Computed values

When PtCu4Zn4 [I4/mmm, tetragonal] is calculated with r2SCAN, the Pt 5d PDOS at E_F (states/eV/Pt atom) is 0.28, the Cu 3d PDOS at E_F (states/eV/Cu atom) is 0.10 and the Zn 3d PDOS at E_F (states/eV/Zn atom) is 0.008.

When a N substitutional on Se in beta-gallium(III) selenide [Cc, monoclinic] (Wyckoff position 4a (0.16, 0.08, 0.38)) is calculated with r²SCAN with HSE06 band edges (remark: further charges may be stable), the (0/-) defect level above the top of the valence band is 0.29 eV and the (0/-) defect level below the bottom of the conduction band is 1.82 eV.

We ran r2SCAN on ScMg2SnC [P4/mmm] and found that its single-crystal elastic constant C11 is 152 GPa, its single-crystal elastic constant C12 is 47.7 GPa, its single-crystal elastic constant C13 is 45.5 GPa, its single-crystal elastic constant C33 is 187 GPa, its single-crystal elastic constant C44 is 59.3 GPa and its single-crystal elastic constant C66 is 55.0 GPa.

When TaFeRuAl [F-43m, cubic] is calculated with r2SCAN, the calculated minimum direct energy gap is 0.68 eV and the bandgap calculated with spin–orbit coupling (SOC) is 0.45 eV.

We ran r2SCAN on CaPtGe [Pnma, orthorhombic] and found that its density of states at the Fermi energy including spin-orbit interaction is 0.41 per eV per atom.

When O3-sodium titanium disulfide is calculated with r²SCAN+SOC, the orbital moment μ_L of Ti for spins parallel to the a axis is -0.017 μB.

When CaMnPtGe2 [I-4m2, tetragonal] is calculated with r2SCAN, the highest spin moment in any atom-centred sphere is 3.68 μB.

When Pd2GaO6 [P42/mnm] is calculated with r2SCAN, the net spin moment is 0.11 μB per atom.

When V13Mo2 [P-1, triclinic] is calculated with r2SCAN, the cell volume per atom is 13.7 Å³ per atom.

When Nd2(SO4)3 [C2/c] is calculated with r2SCAN, the average phonon frequency of the Nd atoms is 137 1/cm, the average phonon frequency of the S atoms is 694 1/cm and the average phonon frequency of the O atoms is 506 1/cm.

When tin thiohypodiphosphate [Pc, monoclinic] (r2SCAN-optimized structure) is calculated with an optimally tuned hybrid with spin-orbit coupling, the calculated band-gap energy is 3.08 eV.

When Rb3NpTi2O8 [P-3m1, trigonal] is calculated with r2SCAN, the site-resolved magnetic moment (Np) is 1.81 μB.

When Sc2MgMn [P4/mmm, tetragonal] is calculated with r2SCAN, the imaginary part of the interband dielectric function at 3 eV is 8.5 and the imaginary part of the interband dielectric function at 5 eV is 5.7.

We ran PBEsol on Ca2Au2Ag2SiGe3 [C2] and found that its ΔH_f is -0.43 eV atom⁻¹.

We ran r2SCAN on magnesium cyanamide [P63/mmc, hexagonal] and found that its pressure coefficient of the band gap dE_g/dP is -16.1 meV/GPa, its calculated band gap volume deformation potential is 1.56 eV, its calculated derivative of the smallest direct gap with respect to ln V is 0.35 eV and its K is 96.7 GPa.

When Sc3Cu4Ga2 [P-3m1, trigonal] is calculated with r2SCAN, the spectral reflectance R(λ) at 450 nm is 46 %, the spectral reflectance R(λ) at 550 nm is 50 %, the spectral reflectance R(λ) at 633 nm is 54 % and the spectral reflectance R(λ) at 650 nm is 56 %.